Within DFT-PBEsol, Zr3Cd2 (I4/mmm) is found to have a density of 7.87 g/cm³ and a states at Fermi level of 0.83 per eV per atom.
Within DFT-r2SCAN, rhombohedral K2Zn(CO3)2 (R-3m) is found to have a density of 3.31 g/cm³, an energy above competing phases of 11 meV/atom and a cohesive energy of 4.97 eV/atom.
Experimentally, Ge3N4 (hexagonal) has a density of 5.25 g/cm³ (powder, 298 K). orthorhombic Ge3N4 (Cmmm) was studied in DFT-r2SCAN, where its density equals 6.30 g/cm³, its energy above competing phases equals 229 meV/atom and its cohesive energy equals 4.33 eV/atom.
Within DFT-r2SCAN, orthorhombic Ca3SnH2 (Cmcm) is found to have a density of 3.04 g/cm³ and a cohesive energy of 3.11 eV/atom.